Simulation summary

Calculations on Rb2ZnNiF6 (space group Fm-3m) with r2SCAN+U yield a unit cell volume (40 atoms) of 547.6 Å³ and a volume per atom of 13.69 Å³.